First-principles data

ZrN(001) covered by Au(001)
functional: r²SCAN+rVV10
ideal work of separation (W_sep): 2.44 J m⁻²
work of adhesion (limited to the metal's work of cohesion): 2.44 J m⁻²
wetting angle θ: 41 degrees
equilibrium interfacial distance d_0: 2.39 Å

Li2CaTiO4 (I-42m, no. 121)
functional: r2SCAN meta-GGA
abs(C_Q) for Ca: 1.66 MHz
maximum calcium nuclear quadrupole resonance (NQR) frequency: 0.356 MHz
titanium electric field gradient (V_zz): 2.00 ×10²¹ V/m²
electric field gradient asymmetry η at the titanium nucleus: 0.00
abs(C_Q) for Ti: 11.9 MHz
maximum titanium nuclear quadrupole resonance (NQR) frequency: 2.55 MHz

MgZr2O5 (Cmcm, no. 63)
functional: r2SCAN meta-GGA
mean onsite force constant of the magnesium atoms: 141 N/m
mean onsite force constant of the zirconium atoms: 401 N/m
mean onsite force constant of the oxygen atoms: 209 N/m

YScO3–KTaxSb1−xO3 (x = 0.75) heterointerface on a (001) LaAl0.5Sc0.5O3 substrate
functional: a dielectric-dependent hybrid + spin-orbit coupling
remark: this method failed a lab check: barrier for electrons
conduction band offset of KTa0.75Sb0.25O3 with respect to YScO3: -2.981 eV

HfNiAl4 (Cmcm, no. 63)
functional: r2SCAN meta-GGA
Fermi-level density of states: 0.29 per eV per atom

LaYAg2Sn2 (P3m1, no. 156), (0001) face, terminated by Ag over Sn
functional: r2SCAN meta-GGA
electron work function: 4.93 eV

ZrZn2In (P4/mmm, no. 123), (110) face
functional: r2SCAN meta-GGA
electron work function: 4.16 eV

Ag7S2F2 (C2/m, no. 12)
functional: r2SCAN meta-GGA
interband ε_2 at 3 eV: 5.9
interband ε_2 at 5 eV: 6.2